{"formula": "LiBa4Np3O12", "sg": "R-3, rhombohedral", "xc": "r²SCAN+U", "μ_0M_s [T]": 0.21}
{"formula": "Eu6SbO12", "sg": "R-3, rhombohedral", "xc": "DFT-r2SCAN", "μ_0M_s [T]": 1.51, "spin polarization ratio at the Fermi level [%]": 100}
{"formula": "Tl3UBr6", "sg": "P21/c", "xc": "r²SCAN+U", "μ_0M_s [T]": 0.093}
{"formula": "K3Ba2CeO6", "sg": "C2/m, monoclinic", "xc": "DFT-r2SCAN", "μ_0M_s [T]": 0.050, "spin polarization ratio at the Fermi level [%]": -100}